At the r2SCAN level, a-Fe$_{30}$Ni$_{30}$Co$_{28}$Zr$_{12}$ (remark: a learned potential made the glass) shows a ρ of 8.19 g/cm3.
According to r²SCAN+U, Na$_2$MnU$_2$(C$_2$O$_4$)$_6$·4H$_2$O (P$\bar{1}$, #2) has an electron DOS mass m$_{de}$ of 13 m_e, an effective conduction band density of states (300 K) of 1.2e+21 cm⁻³, a separation between the lowest conduction band and the next one of the same spin of 0.00 eV, a spin splitting between the conduction band edges of 0.82 eV, an effective mass of a hole (m*$_h$) of 18 m_e and a DOS effective mass m*$_{DOS}$ (holes) of 8.0 m_e.
At the r²SCAN+rVV10 level, C$_{18}$H$_{14}$BrNO$_2$ (P$\bar{1}$, #2) shows an electron DOS mass m$_{de}$ of 6.9 m_e, an effective conduction band density of states (300 K) of 4.5e+20 cm⁻³, an energy distance from the lowest conduction band to the next of 0.12 eV, an effective mass of a hole (m*$_h$) of 10 m_e, a DOS effective mass m*$_{DOS}$ (holes) of 8.2 m_e and a hole effective density of states (Nv) at room temperature of 5.9e+20 cm⁻³.
According to r²SCAN+rVV10, Ca1 Rh1 Y1 (I4mm, #107) has a 400–700 nm absorption cross section per volume of a sphere in water in the small-particle limit of 28 μm²/μm³ and a 700–1350 nm absorption cross section per volume of a sphere in water in the small-particle limit of 7.1 μm²/μm³.
According to r²SCAN+rVV10 with HSE06 band edges, β-YF3-type YF$_3$(111) covered by Cd(0001) has a φ$_{Bn}$ of 3.88 eV.
At the r2SCAN level, O6 Ru1 Sr1 Te1 (P312, #149) (-0.75% biaxial strain in the (0001) plane) shows a cell volume per atom of 14.1 Å^3/atom.
At the r2SCAN level, Mo1 Nb2 Ta8 V1 (I4/mmm, #139) shows a mean density of states in a window of roughly ±0.4 eV centred on E$_F$ of 1.239 states/eV per atom.
According to r2SCAN, Co1 Cu2 Sc2 (I4/mmm, #139) has an interband ε$_2$ averaged over 800–2500 nm of 25.